Simulation summary

Task: estimate the PBE0 result for a pair made of a Cl-for-O substitution and an O-site vacancy in monoclinic zirconium oxide.
Answer: trap level Et − Ev (2+/3+) 4.24 eV, trap level Et − Ev (+/2+) 4.50 eV, trap level Et − Ev (0/+) 5.09 eV, trap level Et − Ev (-/0) 5.41 eV and trap level Et − Ev (2-/-) 5.54 eV

Task: estimate the r2SCAN with HSE06 band edges result for a N-for-O substitution in LaBiCu2O2S2 (No. 99).
Answer: trap level Et − Ev (-/0) 0.02 eV and trap depth Ec − Et (-/0) 1.40 eV

Q: What does r2SCAN+rVV10 with HSE06 band edges give for a N-for-O substitution in beta-vanadia (No. 11) (Wyckoff position 2e at (0.44, 0.25, 0.32)) (remark: further charges may be stable)?
A: The trap level Et − Ev (2+/3+) is 1.04 eV, the trap depth Ec − Et (2+/3+) is 1.85 eV, the trap level Et − Ev (-/2+) is 1.73 eV and the trap depth Ec − Et (-/2+) is 1.16 eV.

Q: What does PBE0 give for a pair made of a La-for-Hf substitution and a S-for-O substitution in monoclinic hafnium dioxide (remark: the host may rearrange around La_Hf–S_O(+3); a level of La_Hf–S_O may be missing)?
A: The trap level Et − Ev (+/3+) is 2.08 eV.

Q: What does r2SCAN with HSE06 band edges give for a Cr-for-Ga substitution in La3GaO6 (No. 36)?
A: The trap level Et − Ev (2+/3+) is 1.27 eV, the trap depth Ec − Et (2+/3+) is 4.21 eV, the trap level Et − Ev (+/2+) is 1.87 eV, the trap depth Ec − Et (+/2+) is 3.61 eV, the trap level Et − Ev (0/+) is 3.44 eV and the trap depth Ec − Et (0/+) is 2.04 eV.

Task: estimate the hybrid DFT (HSE06) result for an interstitial H atom in Ba2MgC6O6N6 (No. 148).
Answer: trap level Et − Ev (-/+) 3.87 eV and trap depth Ec − Et (-/+) 1.82 eV

Task: estimate the hybrid DFT (HSE06) result for a P-for-Si substitution in SiSeS (No. 12).
Answer: trap level Et − Ev (0/+) 1.70 eV, trap depth Ec − Et (0/+) 1.44 eV, trap level Et − Ev (-/0) 1.99 eV and trap depth Ec − Et (-/0) 1.15 eV

Q: What does r2SCAN with HSE06 band edges give for a Mn-for-Mo substitution in α-dibismuth trimolybdenum dodecaoxide (Wyckoff position 4e at (0.26, 0.13, 0.8))?
A: The trap level Et − Ev (-/0) is 1.56 eV, the trap depth Ec − Et (-/0) is 2.12 eV, the trap level Et − Ev (2-/-) is 2.46 eV, the trap depth Ec − Et (2-/-) is 1.22 eV, the trap level Et − Ev (3-/2-) is 2.62 eV and the trap depth Ec − Et (3-/2-) is 1.06 eV.

Q: What does DD-RSH-CAM give for a S-site vacancy in ordered Bi2Se0.5S2.5 (No. 12) (lattice site 4i, frac. coords [0.33, 0, 0.65]) (remark: further charges may be stable)?
A: The trap level Et − Ev (+/2+) is 0.90 eV, the trap depth Ec − Et (+/2+) is 0.00 eV, the trap level Et − Ev (0/+) is 0.90 eV and the trap depth Ec − Et (0/+) is 0.00 eV.

Q: What does hybrid DFT (HSE06) give for Al on Zn's site in ZnGa2S4 (P-42m)?
A: The trap level Et − Ev (0/+) is 3.13 eV and the trap depth Ec − Et (0/+) is 0.04 eV.

Q: What does r2SCAN+rVV10 with HSE06 band edges give for a Eu-for-Hg substitution in MgHgSn2P4 (No. 82)?
A: The trap level Et − Ev (0/+) is 0.41 eV and the trap depth Ec − Et (0/+) is 0.94 eV.

Q: What does hybrid DFT (HSE06) give for an I-for-Te substitution in rock-salt lead(II) telluride (remark: further charges may be stable)?
A: The trap level Et − Ev (0/+) is 1.15 eV and the trap depth Ec − Et (0/+) is 0.00 eV.

Q: What does r2SCAN with HSE06 band edges give for a Ga-on-N antisite defect in La2GaN3 (No. 15) (Wyckoff position 4e at (0, 0.99, 0.25)) (remark: further charges may be stable)?
A: The trap level Et − Ev (2+/4+) is 1.43 eV, the trap depth Ec − Et (2+/4+) is 1.20 eV, the trap level Et − Ev (+/2+) is 1.43 eV, the trap depth Ec − Et (+/2+) is 1.19 eV, the trap level Et − Ev (0/+) is 1.47 eV and the trap depth Ec − Et (0/+) is 1.16 eV.

Task: estimate the hybrid DFT (HSE06) result for a Zn-site vacancy in ordered ZnSe0.75S0.25 (No. 215).
Answer: trap level Et − Ev (0/2+) 0.36 eV and trap depth Ec − Et (0/2+) 2.22 eV

Task: estimate the hybrid DFT (HSE06) result for a C-for-P substitution in CuPt-ordered In0.5Ga0.5P (No. 160) (site at 0 0 0.62, multiplicity 3, Wyckoff letter a).
Answer: trap level Et − Ev (-/0) 0.04 eV and trap depth Ec − Et (-/0) 1.45 eV

Q: What does hybrid DFT (HSE06) give for an interstitial H atom in Ba2CaAl2P4 (No. 12)?
A: The trap level Et − Ev (-/+) is 0.88 eV and the trap depth Ec − Et (-/+) is 0.13 eV.

Q: What does r2SCAN with HSE06 band edges give for an interstitial H atom in Ba2GaNbO6 (No. 225)?
A: The trap level Et − Ev (0/+) is 3.92 eV.

Q: What does hybrid DFT (HSE06) give for an interstitial Fe atom in α-silicon nitride (remark: further charges may be stable)?
A: The trap level Et − Ev (+/2+) is 1.92 eV and the trap depth Ec − Et (+/2+) is 4.21 eV.

Q: What does hybrid DFT (HSE06) give for a vanadium-for-Zn substitution in ZnBe2Se3 (No. 9)?
A: The trap level Et − Ev (0/+) is 1.16 eV, the trap depth Ec − Et (0/+) is 2.37 eV, the trap level Et − Ev (-/0) is 3.20 eV and the trap depth Ec − Et (-/0) is 0.34 eV.

Q: What does DD-RSH-CAM give for a Mg-for-In substitution in indium(III) antimonide-I?
A: The trap level Et − Ev (-/0) is 0.02 eV and the trap depth Ec − Et (-/0) is 0.39 eV.
When InSb (F-43m) is measured, the defect level above the valence band is 0.0099 eV (for Mg, acceptor).

Q: What does DD-RSH-CAM give for an interstitial H atom in ordered Mg0.2Cd0.8Se (No. 82)?
A: The trap level Et − Ev (-/+) is 2.19 eV and the trap depth Ec − Et (-/+) is 0.32 eV.

Task: estimate the r2SCAN with HSE06 band edges result for interstitial Hf in Hf3GeO8 (No. 215).
Answer: trap level Et − Ev (3-/2-) 5.78 eV and trap depth Ec − Et (3-/2-) 0.33 eV

Task: estimate the DD-RSH-CAM result for O vacancy in CaMgP2O7 (P-1) (site 2i at 0.37 0.1 0.66) (remark: further charges may be stable).
Answer: trap level Et − Ev (0/2+) 4.76 eV and trap depth Ec − Et (0/2+) 4.97 eV

Task: estimate the r2SCAN+rVV10 with HSE06 band edges result for N on Se's site in SrLaAgSe2S (Cmcm) (remark: further charges may be stable).
Answer: trap level Et − Ev (-/0) 0.59 eV and trap depth Ec − Et (-/0) 1.72 eV

Q: What does r2SCAN with HSE06 band edges give for a Sn-on-Zn antisite defect in zinc orthostannate (Zn2SnO4) (No. 65) (remark: further charges may be stable)?
A: The trap level Et − Ev (+/2+) is 2.44 eV, the trap depth Ec − Et (+/2+) is 0.05 eV, the trap level Et − Ev (0/+) is 2.47 eV and the trap depth Ec − Et (0/+) is 0.01 eV.

Task: estimate the r2SCAN with HSE06 band edges result for a Zr-site vacancy in o-zirconium(IV) nitride (4c position, (x, y, z) = (0.23, 0.25, 0.85)).
Answer: trap level Et − Ev (4-/2+) 0.74 eV and trap depth Ec − Et (4-/2+) 1.24 eV

Q: What does hybrid DFT (HSE06) give for Pm on Mo's site in MoSeS (P-6m2) (site 1a at 0 0 0) (remark: further charges may be stable; 4f levels left out)?
A: The trap level Et − Ev (-/0) is 0.08 eV and the trap depth Ec − Et (-/0) is 0.91 eV.

Q: What does r2SCAN with HSE06 band edges give for a substitutional As atom in diamond-cubic germanium (remark: further charges may be stable)?
A: The trap level Et − Ev (0/+) is 0.76 eV and the trap depth Ec − Et (0/+) is 0.00 eV.
In the lab, Ge (Fd-3m) shows a defect level below the conduction band of 0.013 eV (for As, shallow donor). In the lab, Ge (diamond, Fd-3m) shows a defect level below the conduction band of 0.014 eV (for As, shallow donor).

Q: What does r2SCAN with HSE06 band edges give for an O-site vacancy in thulium titanate (Tm2Ti2O7) (No. 227) (Wyckoff position 48f (0.42, 0.12, 0.12)) (remark: further charges may be stable; 4f levels left out)?
A: The trap level Et − Ev (0/2+) is 3.57 eV and the trap depth Ec − Et (0/2+) is 0.84 eV.

Task: estimate the r2SCAN+rVV10 with HSE06 band edges result for a Ni-for-As substitution in InAsSe3 (No. 12) (remark: further charges may be stable).
Answer: trap level Et − Ev (+/3+) 0.02 eV, trap depth Ec − Et (+/3+) 0.86 eV, trap level Et − Ev (0/+) 0.07 eV, trap depth Ec − Et (0/+) 0.80 eV, trap level Et − Ev (-/0) 0.22 eV and trap depth Ec − Et (-/0) 0.66 eV

Q: What does DFT (r2SCAN) give for an interstitial H atom in β-silicon carbide?
A: The trap level Et − Ev (-/+) is 1.29 eV.

Task: estimate the r2SCAN with HSE06 band edges result for an interstitial H atom in Ag2SiSe3 (No. 14).
Answer: trap level Et − Ev (-/+) 0.85 eV and trap depth Ec − Et (-/+) 0.83 eV